Computed values

| Crystal | Space group | Method | Result |
|---|---|---|---|
| RbPbLuF6 (rubidium lead lutetium fluoride) | Pc | PBE | unit-cell volume 354.4 Å³; number of atoms in the cell 18; volume per atom 19.69 Å³ |
| HfGe2O6 | P42/mnm | r2SCAN | unit-cell volume 187.0 Å³; number of formula units Z 2 |
| VSe2 | P-3m1 | PBE+D3(BJ) | unit-cell volume (Z = 1) 56.28 Å³; volume per atom 18.76 Å³ |
| Pt2FeCo | Imm2 | r2SCAN | unit-cell volume (Z = 2) 109.7 Å³; volume per atom 13.71 Å³ |
| Ag2FeI4 | I-42m | r2SCAN | unit-cell volume 522.5 Å³; number of formula units Z 2 |
| YbB (ytterbium boride) | Cmcm | r2SCAN+D4 | unit-cell volume 141.6 Å³; number of atoms in the cell 8 |
| Lu2GaAlO6 (lutetium gallium aluminum oxide) | C2/m | MACE-MPA-0 (machine-learned potential) | unit-cell volume 224.0 Å³; number of atoms in the cell 20 |
| Ca4SnP (calcium tin phosphide) | P4/mmm | LDA | unit-cell volume (6 atoms) 176.2 Å³ |
| TaVPt6 intermetallic | Cmmm | PBEsol | unit-cell volume (16 atoms) 238.7 Å³ |
| Eu3Dy2Si3 | I4/mcm | r2SCAN | unit-cell volume 4232 Å³; number of formula units Z 20 |
| silver(I) chromate | Fddd | r2SCAN+rVV10 | unit-cell volume 751.0 Å³; number of formula units Z 8; volume per atom 13.41 Å³ |
| Sc4PdNi3 intermetallic | R-3m | PBEsol | unit-cell volume (hexagonal axes) 379.3 Å³; number of formula units Z 3; volume per atom 15.80 Å³ |
| SrGeF | C2/m | PET-MAD-S 1.6+D3(BJ) (machine-learned potential) | unit-cell volume (12 atoms) 245.7 Å³ |
| half-Heusler LuNiSb | F-43m | PBEsol | unit-cell volume 236.5 Å³; number of formula units Z 4 |
| CeNI | P4/nmm | HSE06+D3(BJ) | unit-cell volume (Z = 2) 136.6 Å³; volume per atom 22.76 Å³ |
| RhAl5 intermetallic | R-3c | PBEsol | unit-cell volume (hexagonal axes) 537.5 Å³; number of atoms in the cell 36; volume per atom 14.93 Å³ |